Calculated properties

monoclinic ThBr2Cl2 in C2/m, No. 12; r2SCAN+D4; formation energy: -2.25 eV per atom